Computed values

[r2SCAN] MnPdRh2S8 [P2/m]: net magnetization = 0.19 T, spin polarization at E_F = -8 %
[r2SCAN] Ti6Ni5Zn [C2/m]: net magnetization = 0.23 T, spin polarization at E_F = 29 %
[r2SCAN+U] K3MoF6 [Fm-3m]: net magnetization = 0.19 T
[r2SCAN] Ba2Rh4Sn3Sb [P-4m2]: net magnetization = 0.012 T, spin polarization at E_F = 19 %